When tetragonal LaCuOTe (lanthanum copper oxytelluride) (space group P4/nmm) is calculated with PET-OMAD-S (machine-learned potential), the cell volume is 156.8 Å³ and the number of formula units Z is 2.
When α-beryllium bromide is calculated with r2SCAN0, the volume of the conventional unit cell (12 atoms) is 348.7 Å³.
We ran MACE-MPA-0 (machine-learned potential) on Si4S7O (space group P1) and found that its cell volume V is 266.8 Å³, its number of atoms in the cell is 12 and its volume per atom is 22.23 Å³.
When body-centered tetragonal indium is calculated with vdW-DF2, the cell volume is 68.92 Å³ and the number of atoms in the cell is 2.
We ran r2SCAN meta-GGA on tetragonal MnCo2Ga3 (space group P4/mmm) and found that its cell volume (6 atoms) is 74.52 Å³.
We ran PET-OMAD-S (machine-learned potential) on A15 Nb3Pb and found that its unit cell volume (8 atoms) is 149.7 Å³ and its volume per atom is 18.72 Å³.
We ran DFT (PBEsol) on PtNiAl3 (space group P3m1) and found that its unit cell volume is 73.68 Å³ and its number of atoms in the cell is 5.
When Rh4CuAl3 (space group R-3m) is calculated with DFT (PBEsol), the volume of the unit cell (hexagonal axes) is 311.0 Å³ and the number of atoms in the cell is 24.
We ran DFT (PBEsol) on rhombohedral MgNb2C (space group R3m) and found that its cell volume V (hexagonal axes, 12 atoms) is 188.8 Å³.
We ran r2SCAN meta-GGA on tetragonal Ca15Pd(O2)16 (space group I4/mmm) and found that its cell volume V is 1156 Å³ and its number of formula units Z is 2.
When triclinic In5GaAs3PSb2 (space group P1) is calculated with HSE06 hybrid DFT, the unit-cell volume (Z = 1) is 348.4 Å³.
We ran SOGGA on PtNiGeSi (space group Pmm2) and found that its unit cell volume is 53.90 Å³ and its number of atoms in the cell is 4.
When BaZnF4 (space group I4/mcm) is calculated with DFT (PBE), the cell volume (Z = 4) is 412.1 Å³.
When trigonal RuCu2 (space group P-3m1) is calculated with BLYP, the volume of the unit cell (Z = 1) is 40.23 Å³.
We ran PET-OMAD-S (machine-learned potential) on orthorhombic Pb5S2Se2Te (space group Amm2) and found that its volume of the unit cell is 1141 Å³ and its number of formula units Z is 4.
When 2H-copper gallium oxide is calculated with PBE+D3(BJ), the unit cell volume (8 atoms) is 89.29 Å³.